r²SCAN gives Ir3Te6I2 (space group R-3) a density of 9.21 g/cm³, a cohesive energy of 3.51 eV/atom and a states at Fermi level of 0.19 per eV per atom. GGA-PBE predicts that bismuth copper oxytelluride (BiCuOTe) (space group P4/nmm) (compare: mixture) has a volume in PBE of 20.05 Å³ per atom and a formation energy in PBE of -0.542 eV per atom. r2SCAN+rVV10 predicts that CuFeCl4 (space group Cmcm) has a calculated band gap of 0.32 eV. r2SCAN+rVV10 gives Rb2TaAgPo4 (space group C2) an energy above competing phases of 10 meV/atom. r²SCAN predicts that LaCrN3 (space group C2/c) has a formation energy of -0.97 eV/atom. r2SCAN+rVV10 predicts that ScIn4P5S20 (space group C2) (no spin) has a volume of 23.9 Å³/atom. rVV10 gives Hf3Zr2S3Se7 (space group P3m1) (+1.5% biaxial strain in the (0001) plane, other dimensions held) an energy relative to the unstrained cell of 4.950 meV/atom and a mean in-plane stress, positive in tension of 2.025 GPa. r2SCAN+rVV10 predicts that ZnBe2Te3 (space group Imm2) has a net magnetic moment of 0.00 μB/atom. GGA-PBE predicts that ordered ZnSe0.5S0.5 (space group P-4m2) has an energy of mixing from ZnSe and ZnS in the F-43m structure of 10.06 meV/atom. r2SCAN with spin-orbit coupling gives lead hafnate (PbHfO3) (space group R3c) a share of the conduction edge's spins on one axis in r2SCAN of 54 %, a spin splitting at the conduction edge in r2SCAN of 15 meV, a share of the valence edge's spins on one axis in r2SCAN of 92 %, a spin splitting at the valence edge in r2SCAN of 15 meV and a Rashba coefficient of the conduction edge in r2SCAN of 0.33 eV Å. GW (G0W0@r2SCAN) gives scandium tantalate (ScTaO4) (space group I4_1md) (start: r²SCAN) a calculated band gap of 5.20 eV. MACE-MPA-0 (machine-learned potential) gives WMoCV (space group P3m1) a lowest optical phonon at the zone centre (negative if imaginary) of -90.94 cm⁻¹. r2SCAN+rVV10 predicts that substitutional chlorine on the selenium site in HfZrS2Se2 (space group P-3m1) (1 in 8) (remark: doubtful: it includes the strain energy of another functional's geometry) has a substitution energy of -0.43 eV. GGA-PBEsol gives CsKSnCl6 (space group F-43m) an elastic Debye temperature of 154.3 K. PBE+SOC predicts that ordered Ta0.5Nb0.5Ru (space group P4/mmm) has a density of states within about 0.2 eV of the Fermi level of 0.856 states/eV per atom and a mean Fermi velocity of 4.042 10⁵ m/s. GGA-PBEsol gives cubic perovskite cesium magnesium fluoride a static dielectric constant of 7.5. GGA-PBE gives Mg2PdAg (space group Fm-3m) a density of 6.31 g/cm³, an energy above competing phases of 7 meV/atom, a cohesive energy of 2.79 eV/atom and a states at Fermi level of 0.33 per eV per atom. PBE+D3(BJ) gives a nanosheet of ZrSnS4 (space group P2/m) (1 layer) (remark: doubtful: the gap is so narrow that the bands may be inverted) a mean electron effective mass of 0.36 m_e. r2SCAN+rVV10 predicts that Tb2TcAl (space group Fm-3m) has a volume of 21.6 Å³/atom. r2SCAN, for the best-conducting or the mean polarisation predicts that Li2PdPt (space group P-6m2) (wavelength: 633, thickness: 10) has an energy of the lowest plasmon for the best-conducting or the mean polarisation of 8.26 eV. r²SCAN predicts that ThNiSb (space group Pnma) has a density of 9.96 g/cm³, an energy above competing phases of 48 meV/atom, a cohesive energy of 5.23 eV/atom and a states at Fermi level of 0.82 per eV per atom. HSE06+D3 predicts that TaNbO4Br2 (space group Pm) has a calculated band gap of 2.56 eV. r²SCAN predicts that substitutional germanium on the arsenic site in cesium metaarsenite (CsAsO2) (space group Pbcm) has a room-temperature width of the acceptor's emission band of 0.69 eV. PET-OMAD-S+D3(BJ) (machine-learned potential) predicts that a nanosheet of In4TeSe2S (space group Cm) (1 layer) has a cleavage energy of 0.48 J/m2.